Calculated properties

Within r2SCAN + SOC, trigonal Li2Pb2WO6 [P-3, no. 147] is found to have a valence-band spin splitting of 0.00 meV, a k-linear spin-splitting coefficient of the valence band of 0.00 eV Å, a conduction-electron spin splitting of 0.00 meV and a spin-splitting parameter α of the conduction band of 0.00 eV Å.
Within r2SCAN + SOC, monoclinic Ba2ThCd2Sb4 [C2/m, no. 12] is found to have a valence-band spin splitting of 0.00 meV, a k-linear spin-splitting coefficient of the valence band of 0.00 eV Å, a conduction-electron spin splitting of 0.00 meV and a spin-splitting parameter α of the conduction band of 0.00 eV Å.